Computed values

Calculations on F6HgNaRb2 (I4/m, #87) with r2SCAN meta-GGA yield a formation energy from the elements of -2.35 eV atom⁻¹. Calculations on CN2OTi4 (P2/m, #10) with r2SCAN meta-GGA yield a formation energy from the elements of -1.94 eV atom⁻¹. With MACE-MPA-0 (machine-learned potential), we obtain for SSnU (P4/nmm, #129) a formation energy from the elements of -0.82 eV atom⁻¹. Calculations on Ag2CaPd (Cmcm, #63) with r2SCAN meta-GGA yield a formation energy from the elements of -0.35 eV atom⁻¹.